Computed values

rhombohedral NbKO₃ [R3m] was studied in TM, where its cell volume (hexagonal axes, 15 atoms) equals 196.2 Å³.
Pb₂Li₂S₃ [C2/m] was studied in GAM, where its unit cell volume (14 atoms) equals 351.3 Å³.
BiRhCl6 [R-3] was studied in r2SCAN+rVV10, where its unit cell volume (hexagonal axes, Z = 3) equals 568.6 Å³.
Co₂LiF₆ [P4₂/mnm] was studied in DFT-r2SCAN, where its unit cell volume (18 atoms) equals 192.6 Å³.
Co3Ni2Cu [P4/mmm] was studied in DFT-r2SCAN, where its unit cell volume equals 64.62 Å³ and its number of formula units Z equals 1.
Within DFT-r2SCAN, La2TaRh3As4 [P-4m2] is found to have a unit-cell volume (10 atoms) of 192.7 Å³ and a volume per atom of 19.27 Å³.
Within DFT-PBEsol, InB₃Sb₂As₂ [Amm2] is found to have a volume of the conventional unit cell of 303.6 Å³, a number of formula units Z of 2 and a volume per atom of 18.97 Å³.
GaBAsSb [R3m] was studied in PET-OMat-S (machine-learned potential), where its cell volume (hexagonal axes, 12 atoms) equals 252.4 Å³.